crystal & space group & case & theory & remark & result & observed \\
\hline
tetragonal zirconia & - & - & r²SCAN & - & theoretical density 6.04 g cm⁻³; E$_{compound}$ − E$_{competing}$ phases 27 meV per atom; cohesive energy E$_{c}$ 7.51 eV/atom & density 6.1 g/cm³ (tetragonal, high-temperature form); ZrO2 (P21/c): cohesive energy 7.59 eV per atom (atomization enthalpy at 298 K, from measured heats, thermochemical cycle) \\
IrTaO4 & I41md & - & DD-r2SCANH with spin-orbit coupling & - & DD-r2SCANH minimum direct gap minus fundamental gap 0.02 eV & - \\
Cr3AlN2 & P63/mmc & - & SevenNet-l3i5 (machine-learned potential) & - & c$_{44}$ 48.87 GPa; Voigt-Reuss-Hill Poisson ratio ν$_{VRH}$ 0.325; aggregate compressional wave velocity V$_{P}$ 5.602 km s⁻¹; aggregate shear-wave velocity V$_{S}$ 2.856 km s⁻¹; Debye temperature Θ$_{D}$ from the average sound velocity 431.4 K & - \\
Ca2Ir2AlSn3 & Cm & - & r²SCAN & - & DOS at the Fermi level (SOC included) 0.41 per eV per atom & - \\
La$_{2}$Pt$_{4}$ZnAg$_{3}$ & #21 & (100) biaxial strain, ε = +2% & HSE06 & - & calculated electronic band gap 0.00 eV & - \\
C$_{4}$H$_{8}$Li$_{2}$O$_{8}$ & #2 & hole carriers & HSE06 + spin-orbit coupling & - & (PF/τ)_max (300 K) 20 ×10¹⁰ W/(m K² s); (PF/τ)_max (600 K) 19 ×10¹⁰ W/(m K² s) & - \\
Hf4TiC5 & I4/m & - & r²SCAN & - & highest lattice vibrational frequency 723 cm^-1; first moment of the normalized phonon density of states 373 cm^-1; Θ$_{D}$ from the first moment of the phonon DOS 716 K; width of the widest forbidden frequency range between phonon bands 70 cm^-1; vibrational energy at 0 K 69.4 meV per atom; specific heat at constant volume at 298 K 0.226 kJ/(kg K) & - \\
AgInGeTe4 & I-4 & - & r2SCAN shifted to the HSE06 gap + spin-orbit coupling & - & refractive index in the long-wavelength limit 3.29; optical permittivity ε$_{opt}$ 10.8; index of refraction n for 589 nm light 3.82; long-wavelength refractive-index anisotropy 0.023; optical anisotropy Δn (589 nm) 0.149; direct absorption onset at α = 1 μm⁻¹ 1.29 eV & - \\
SrS2 & Immm & - & r2SCAN+rVV10 & - & electric field gradient V$_{zz}$ at Sr 2.54 ×10²¹ V/m²; asymmetry parameter η of the Sr EFG tensor 0.03; Sr NQCC (absolute value) 18.7 MHz; highest zero-field quadrupole resonance frequency of the Sr nuclei 3.12 MHz; electric field gradient V$_{zz}$ at S 27.9 ×10²¹ V/m²; asymmetry parameter η of the S EFG tensor 0.04 & - \\
Li$_{2}$Mg$_{2}$P$_{3}$O$_{9}$N & #198 & F dopant on an O site, 12b site (0.01, 0.89, 0.21) & r2SCAN with HSE06 band edges & - & (1-/1+) level relative to the valence band maximum 4.25 eV; (1-/1+) level's depth below the conduction band minimum 3.21 eV & - \\
BaMgCdSb2 & Pnma & - & rev-vdW-DF2 & - & formation energy from the elements -0.66 eV/atom & - \\
Hf$_{2}$Nb$_{2}$WC$_{5}$ & #160 & 10% unlike-species pairs, R3m ordering & r²SCAN & - & formation energy from the elements -0.69 eV/atom & - \\
Y2AgIn2 & P4/mbm & - & r²SCAN & - & In NQCC (absolute value) 270 MHz; highest zero-field quadrupole resonance frequency of the In nuclei 44.9 MHz & - \\
RhTi$_{4}$S$_{8}$ & #12 & - & r²SCAN & - & 44 component of the elastic stiffness tensor in Voigt notation 59.7 GPa; 55 component of the elastic stiffness tensor in Voigt notation 42.5 GPa; 66 component of the elastic stiffness tensor in Voigt notation 43.1 GPa; 15 component of the elastic stiffness tensor in Voigt notation 1.5 GPa; 25 component of the elastic stiffness tensor in Voigt notation -6.5 GPa; 35 component of the elastic stiffness tensor in Voigt notation 6.9 GPa & - \\
thallium gallium diselenide & #140 & - & r2SCAN + spin-orbit coupling & The undoped crystal's own electrons and holes change the coefficient by 10 μV/K or more up to 10¹⁸ per cm³ at 600 K and up to 10¹⁹ at 900 K, and the second set's often at heavier doping and lower temperature too. Those values hang on the gap, and on giving electrons and holes the same relaxation time. r2SCAN usually makes a gap too narrow. HSE06 gives these bands a gap of 0.73 eV & ratio of electrical conductivity to relaxation time at room temperature without doping 3.4e-05 ×10¹⁸ per Ω m s; ratio of electrical conductivity to relaxation time at 600 K without doping 0.020 ×10¹⁸ per Ω m s; ratio of electrical conductivity to relaxation time at 900 K without doping 0.22 ×10¹⁸ per Ω m s & - \\
C$_{15}$H$_{10}$F$_{2}$O & #2 & - & r2SCAN+rVV10 shifted to the HSE06 gap & - & 589 nm refractive index along an indicatrix axis inclined at 20° to b 1.53; 589 nm refractive index along an indicatrix axis inclined at 32° to a 1.99; refractive index at 24° from [001] at a wavelength of 589 nm 2.37 & - \\
Sc2SeS & R3m & - & r²SCAN & - & elastic shear modulus 62 GPa; Young's modulus 154 GPa & - \\
HP2-SiS2 & P21/c & - & r²SCAN & - & effective mass of electrons 0.99 m_e & - \\
a-Al$_{0.38}$Y$_{0.32}$Si$_{0.3}$O$_{x}$N$_{y}$ (N/(N+O) = 0.13) & - & - & r2SCAN+rVV10 & a learned potential made the glass; this method failed its lab check; its conductivities tend to be low & vibrational thermal conductivity at 600 K in the Allen–Feldman model 1.09 W/m-K & - \\
C2/m CuAl(11-2) on I-42d CuInS2(101) & - & - & r2SCAN+rVV10 & - & minimum atom–atom distance between film and substrate 2.25 Å; interface dipole Δ -0.50 eV & - \\
Fe$_{2}$PtAl$_{3}$ & #123 & - & r²SCAN & - & volume per atom 12.9 A^3/atom & - \\
ScPb$_{2}$TaO$_{6}$ & #38 & - & sX-LDA & - & calculated electronic band gap 3.57 eV & - \\
ZnIn2Ga & R3m & - & r²SCAN & - & reflectance at a wavelength of 450 nm 85 %; reflectance at a wavelength of 550 nm 83 %; reflectance at a wavelength of 633 nm 80 %; reflectance at a wavelength of 650 nm 81 % & - \\
TiZr2S3Se3 & P3m1 & - & vdW-DF3-opt2 & - & volume per atom 22.6 A^3/atom & - \\